the Co-Ni-Al compound Co₂NiAl₆ [P3̄m1, #164] was studied in DFT (LDA), where its unit-cell volume (9 atoms) equals 129.1 Å³.
the calcium silver gold phosphide Ca₄Ag₃AuP₄ [Imm2, #44] was studied in PET-MAD-S 1.6 (machine-learned potential), where its unit-cell volume (24 atoms) equals 500.4 Å³.
Within DFT (LDA), Al₄P₃As [I4̄2m, #121] is found to have a unit-cell volume of 330.1 Å³ and a number of formula units Z of 2.
Within DFT-PBEsol, V4C3 [Cmmm] is found to have a unit-cell volume (Z = 2) of 135.5 Å³.
the sodium tantalum oxide NaTaO₂ [P6̄m2, #187] was studied in DFT-HSE06, where its unit-cell volume (4 atoms) equals 43.52 Å³.
Hf3Sc3Ru4Ga2 [I4/mmm] was studied in r2SCAN+D3(BJ), where its unit-cell volume (24 atoms) equals 406.4 Å³.
Within r2SCAN+rVV10, the potassium protactinium selenide K₃PaSe₈ [I4̄2m, #121] is found to have a unit-cell volume (Z = 2) of 744.2 Å³.
LiCd₂InTeSe₃ [Cm, #8] was studied in DFT-PBEsol, where its unit-cell volume equals 454.4 Å³ and its number of formula units Z equals 2.